Simulation summary

compound  space group  system  method  remark  result  measured
ZrCu2Zn3  P6/mmm  -  r2SCAN  -  T_c assuming an effective Coulomb repulsion μ* of 0.10 1.2 K; T_c assuming an effective Coulomb repulsion μ* of 0.16 0.34 K  -
Al0.6875Ga0.3125N/Al0.5625Ga0.4375N heterojunction on AlN(0001)  -  -  HSE06 with spin–orbit coupling  this method failed a lab check: barrier for holes  valence-band offset (Al0.6875Ga0.3125N minus Al0.5625Ga0.4375N) -0.069 eV  -
MgSbAsO6  P-31c  at 600 K  r2SCAN  -  percentage ratio of third-order to harmonic forces under classical thermal sampling 16; four-phonon share of heat-carrying phonon scattering in per cent 7; off-diagonal contribution to lattice thermal conductivity in percent 9  -
CrF2  P21/c  -  rVV10  -  ΔH_f -2.33 eV per atom  formation enthalpy -2.616 eV/atom (single crystal, 298 K)
Ti2Ni9Ge  P4/mmm  -  r2SCAN  -  mean net atomic charge of Ti from Bader analysis 1.46 e; mean net atomic charge of Ni from Bader analysis -0.34 e; mean net atomic charge of Ge from Bader analysis 0.19 e  -
Co4NiAl5  P4/mmm  -  vdW-DF-C09  -  volume per atom 11.5 Å3/atom  -
La3InSi  Fmm2  -  r2SCAN  -  g(E_F) 0.59 per eV per atom  -
Ba4Sb2O(001) on an In2S3(001) substrate  -  -  r2SCAN+rVV10  -  interfacial work of separation 0.78 J m-2; shortest film–substrate distance 2.81 angstrom; interface dipole -1.17 eV  -